First-principles data

With r2SCAN, we obtain for rhombohedral Ca₂LiIO₆ (R-3) a hydrogenic donor ionization energy E_D of 69.6 meV, an a_B* of a hydrogen-like donor of 5.6 angstrom and a static permittivity ε_s in the screened Coulomb potential of a point charge of 20.4.
Calculations on monoclinic GaZnAgS₃ (Cm) with r2SCAN yield a hydrogenic donor ionization energy E_D of 34.2 meV, an a_B* of a hydrogen-like donor of 23.3 angstrom and a static permittivity ε_s in the screened Coulomb potential of a point charge of 9.0.